CrB-type CaSi (0 1 0); r2SCAN; adsorption energy of intact N2 (r²SCAN): -0.34 eV